| Crystal | Space group | Functional | Result |
|---|---|---|---|
| hexacelsian (Al2BaSi2O8) | P-3 | r2SCAN meta-GGA | conventional cell volume 190.2 Å³; number of formula units Z 1; volume per atom 14.63 Å³ |
| SnZr3O8 | C2/m | SevenNet-l3i5 (machine-learned potential) | conventional cell volume 315.9 Å³; number of formula units Z 2 |
| Cd3GeI8 | R-3m | r²SCAN+rVV10 | conventional cell volume (hexagonal axes) 1294 Å³; number of formula units Z 3 |
| In2GaNAs2 | Imm2 | PET-OMat-S (machine-learned potential) | conventional cell volume (12 atoms) 268.5 Å³; volume per atom 22.38 Å³ |